ScSe5 (Cmcm, orthorhombic)
functional: rVV10
density of states within about 0.4 eV of the Fermi energy: 0.450 states/eV per atom

Sc4HfRu (P4/mmm, tetragonal)
functional: DFT-r2SCAN
σ_abs/V for a small spherical nanoparticle in water at λ = 400–700 nm: 19 μm²/μm³
σ_abs/V for a small spherical nanoparticle in water at λ = 700–1350 nm: 5.4 μm²/μm³

YOF (0001)/RuAl (111) interface
functional: r²SCAN+rVV10
remark: this method missed its lab check
film's static dielectric constant along the surface normal: 11.3

Ag5Au2In (Pbam, orthorhombic)
functional: DFT-r2SCAN
cell volume per atom: 17.8 Å3/atom